Within r2SCAN meta-GGA, the 237Np Mössbauer spectrum of Cl4 La3 Np1 O4 in P4mm is found to have an isomer shift against NpAl2 (Np) of 30 mm/s.
Within r2SCAN meta-GGA, Ge1 Si3 in P-4m2 is found to have a rms displacement at 298 K (Ge, c) of 0.078 Å, a rms displacement at 298 K (Ge, perpendicular to c) of 0.078 Å, a rms displacement at 298 K (Si, c) of 0.078 Å and a rms displacement at 298 K (Si, perpendicular to c) of 0.078 Å.
Al2 Ir1 Pd1 in P4/mmm was studied in r2SCAN meta-GGA (remark: elastically unstable), where its density equals 10.6 g/cm³.
Within DFT (PBEsol), Mg1 Pb3 Se4 in R-3m is found to have a volume of 26.4 Å³ per atom.
Holes in Sr6YAl(BO3)6 in R-3 was studied in r2SCAN with spin–orbit coupling (remark: The holes are so heavy that they may hop rather than move in bands, which the calculation assumes), where its highest power factor over relaxation time (300 K) equals 4.7 ×10¹⁰ W/(m K² s), its highest power factor over relaxation time (600 K) equals 5.0 ×10¹⁰ W/(m K² s) and its highest power factor over relaxation time (900 K) equals 4.8 ×10¹⁰ W/(m K² s).
Within r2SCAN with independent particles and HSE06's gap, at 589 nm, Na2TeO3 in P21/c (gap: HSE06, wavelength: 589, thickness: 500) is found to have a refractive index at 589 nm, if that lies below the direct gap of 1.91 and a birefringence at 589 nm, if that lies below the direct gap of 0.151.
Within r2SCAN meta-GGA, Al1 H6 Pr1 in R-3m (remark: 4f levels left out) is found to have an energy above hull of 0.0 meV/atom and a density of 3.83 g/cm³.
ScBe4C2N in R3m was studied in r2SCANh, where its calculated least direct gap equals 2.69 eV, its density equals 3.12 g/cm³ and its energy above competing phases equals 56 meV/atom.
Within r2SCAN meta-GGA, Mn2 Pt1 Zr6 in Immm is found to have a calculated band gap with spin-orbit coupling of 0.00 eV.
Within LAK, Al1 Hf4 In1 Pt4 Sb2 in I-4 (remark: doubtful: it includes the strain energy of another functional's geometry) is found to have an energy of mixing from Hf2Pt2InSb and Hf2Pt2AlSb in the I-42d structure of 0.094 meV/atom.
Br6 Ta1 Tl1 in C2/c was studied in r2SCAN+rVV10 shifted to the HSE06 gap, where its calculated onset above band gap equals 0.18 eV, its onset of direct absorption at 10 per μm equals 2.89 eV, its direct absorption at 589 nm equals 0.00 per μm and its efficiency of an ideal solar cell 0.5 μm thick by direct absorption equals 9.3 %.
As1 La1 Se1 Zn1 in R-3m was studied in r2SCAN+rVV10, where its mean phonon frequency (La) equals 109 cm-1, its mean phonon frequency (Zn) equals 121 cm-1, its mean phonon frequency (As) equals 148 cm-1 and its mean phonon frequency (Se) equals 132 cm-1.
Li3 N6 O10 Y13 in R-3m was studied in r2SCAN meta-GGA, where its least plasma energy over polarisations equals 0.02 eV, its ratio of the second-greatest to the greatest of the three principal plasma energies equals 1, its share of sunlight that a flat surface absorbs equals 45 %, its transmittance of daylight through a film 10 nm thick equals 97 %, its plasmonic quality −ε1/ε2 at 633 nm equals 2.43 and its reflectance at 633 nm equals 44 %.
Antisite Sn on the Cd sublattice in Cd2 P3 Sb1 Sn2 in C2 was studied in HSE06 hybrid DFT (remark: further charges may be stable), where its transition level above valence band (+2/+1) equals 0.77 eV, its transition level below conduction band (+2/+1) equals 0.03 eV, its transition level above valence band (+1/0) equals 0.80 eV and its transition level below conduction band (+1/0) equals 0.00 eV.
Br4 In1 Mn1 Tl1 in P21/m was studied in r2SCAN+U+rVV10, where its electron mass (at 5° from c) equals 0.47 m_e, its electron mass (along b) equals 0.54 m_e and its electron mass (at 5° from the normal to the bc plane) equals 0.80 m_e.
Ce1 K1 S4 V1 in P21/m was studied in r2SCAN+rVV10, where its plasma frequency equals 0.59 eV, its rms Fermi velocity equals 1.00 ×10⁵ m/s, its resistivity times mean free path equals 154 ×10⁻¹⁶ Ω m², its lowest plasma frequency equals 0.31 eV, its highest plasma frequency equals 0.74 eV and its resistivity times mean free path along best axis equals 98.7 ×10⁻¹⁶ Ω m².